First-principles data

At the DFT-PBEsol level, Sr substituting for Ba in Ba2ZnSn (Fm-3m) (1 in 16) shows a calculated highest occupied to lowest unoccupied eigenvalue gap of 0.000 eV.
According to r2SCAN+rVV10, a neutral Te-on-W antisite defect (next to 6 Te) in WMoSeTe$_3$ (Pmm2, No. 25) (supercell of 24 atoms) has a calculated highest occupied to lowest unoccupied eigenvalue gap of 0.000 eV.
At the DD-r2SCANH level, a neutral Th monovacancy in ThTa$_2$O$_7$ (P$\bar{1}$, No. 2) (supercell of 40 atoms) shows a calculated highest occupied to lowest unoccupied eigenvalue gap of 2.423 eV, a net μ$_{spin}$ per cell of 2 Bohr magnetons and a largest local magnetic moment (spin contribution) of 0.745 Bohr magnetons.
At the HSEsol level, a neutral In-on-Ga antisite defect (site 1 of 6) in InGa$_6$As$_6$Sb (Cm, No. 8) (supercell of 42 atoms) (remark: doubtful: the k-mesh, or the interpolation on it, may be too coarse) shows a calculated highest occupied to lowest unoccupied eigenvalue gap of 0.041 eV.
At the rev-vdW-DF2 level, neutral interstitial C in TiRuO$_3$ (R$\bar{3}$, No. 148) (supercell of 40 atoms) shows a calculated highest occupied to lowest unoccupied eigenvalue gap of 0.135 eV.
According to DFT-PBEsol, a S atom occupying a Sb lattice site (site 5 of 6) in InGaSb$_2$ (Pm, No. 6) (1-in-12 replacement) has a calculated highest occupied to lowest unoccupied eigenvalue gap of 0.000 eV.
At the PBEsol0 level, a neutral S monovacancy (next to 3 Zr) in HfZrSSe$_3$ (P3m1, No. 156) (supercell of 48 atoms) (remark: doubtful: the moment doesn't fit the electron count, so bands are partly filled on this k-mesh) shows a calculated highest occupied to lowest unoccupied eigenvalue gap of 0.000 eV, a net μ$_{spin}$ per cell of 1.5 Bohr magnetons and a largest local magnetic moment (spin contribution) of 0.169 Bohr magnetons.
At the SOGGA level, a neutral As monovacancy (site 1 of 3) in In$_4$Al$_2$P$_3$As$_3$ (R3, No. 146) (supercell of 24 atoms) shows a calculated highest occupied to lowest unoccupied eigenvalue gap of 0.000 eV.
According to DFT-PBEsol, a C atom occupying an As lattice site (next to 4 In) in In$_3$GaPAs$_3$ (P1, No. 1) (1-in-12 replacement) has a calculated highest occupied to lowest unoccupied eigenvalue gap of 0.000 eV.